First-principles data

ScCu8Zn4 (I4/mmm); r²SCAN; states at the Fermi level per eV per atom of its element (Sc 3d) 1.09; states at the Fermi level per eV per atom of its element (Cu 3d) 0.090; states at the Fermi level per eV per atom of its element (Zn 3d) 0.010
AuFe3Pd6 (P2_1/m); r²SCAN; states at the Fermi level per eV per atom of its element (Fe 3d) 0.78; states at the Fermi level per eV per atom of its element (Pd 4d) 0.23; states at the Fermi level per eV per atom of its element (Au 5d) 0.099